Simulation summary

## monoclinic C₁₅H₁₂Br₂N₂O₃ (Cc, no. 9), Cl_O center, at (0.22, 0.09, 0.71), Wyckoff 4a
r²SCAN+rVV10 with HSE06 band edges results
zero phonon line (hole capture at charge 0): 1.71 eV
relaxation energy (hole capture at charge 0): 0.33 eV
mean phonon energy (hole capture at charge 0): 151 meV
emission peak if radiative (hole capture at charge 0): 1.38 eV
emission width at 300 K (hole capture at charge 0): 0.53 eV